| compound | symmetry | theory | result |
|---|---|---|---|
| tetragonal ZrO<sub>2</sub> (001)/CuCl (100) interface, fit 2 | - | r²SCAN+rVV10 | work of separation (WoS) 0.831 J/m2; minimum distance across the interface d<sub>min</sub> 1.97 angstrom; dipole potential step across the interface -0.144 eV |
| strontium neodymium tantalum oxide (Sr<sub>2</sub>NdTaO<sub>6</sub>) | P2<sub>1</sub>/c | r2SCAN meta-GGA | RMS atomic displacement (Ta, a axis, 298 K) 0.059 angstrom; root mean square displacement (RMSD) of Ta along the crystallographic b axis at 298 K 0.058 angstrom; root mean square atomic displacement (Ta, ∥ c, 298 K) 0.058 angstrom; RMS atomic displacement (O, a axis, 298 K) 0.094 angstrom; root mean square displacement (RMSD) of O along the crystallographic b axis at 298 K 0.095 angstrom; root mean square atomic displacement (O, ∥ c, 298 K) 0.097 angstrom |